Simulation summary

Within r2SCAN+U shifted to the HSE06 gap, CsSrCrO₄ in P2₁/m is found to have a refractive index n_b at 589 nm of 1.80, a refractive index (589 nm, nearly ⊥ ab plane) of 1.80 and a refractive index at 589 nm in a direction 9° from the a axis of 1.83.